With r²SCAN+rVV10, we obtain for HgCd₂Te₃ in Cmc2₁ an EFG tensor eigenvalue V_zz for Cd of 0.118 ×10²¹ V/m² and an EFG asymmetry parameter η at the Cd site of 0.46. With r²SCAN+U, we obtain for quadruple perovskite PrCu₃Fe₄O₁₂ a heat of formation of -1.6 eV atom⁻¹.